DFT results

ordered CuIn0.5Ga0.5Se2 (space group I-4, no. 82), -1% [110] uniaxial strain by HSE06 hybrid DFT -> computed band gap E_g 1.07 eV
Nb2N (space group P4_2/mnm, no. 136) by r2SCAN meta-GGA -> computed band gap E_g 0.00 eV; vs lab value: Nb2N (phase not stated): band gap = 0 eV (a metal, no gap)